Calculated properties

A configurationally random alloy of Mo0.5Nb0.5Se2 (space group #160) was studied in r²SCAN+rVV10, where its mean abs. μ_spin in Mo spheres equals 0.09 μB and its mean abs. μ_spin in Nb spheres equals 0.06 μB. A configurationally random alloy of Nb2.5V2.5Se4 (space group #87) was studied in r2SCAN, where its mean abs. μ_spin in V spheres equals 1.44 μB and its mean abs. μ_spin in Nb spheres equals 0.11 μB. Within r2SCAN, a configurationally random alloy of Ta0.25Mn0.75B2 (space group #191) is found to have a mean abs. μ_spin in Mn spheres of 3.07 μB. A configurationally random alloy of Hf0.952W0.048Se2 (space group #164) was studied in r²SCAN+rVV10, where its mean abs. μ_spin in W spheres equals 1.12 μB.